Calculated properties

* (Cu0.875P0.125)2O (Pn-3m), random alloy: r2SCAN (remark: The cell didn't keep the structure that is given, since its atoms moved up to 1.4 Å from their sites, so its values are those of a distorted form) average length of the copper–oxygen bonds in this structure 1.91 Å, average length of the phosphorus–oxygen bonds in this structure 2.03 Å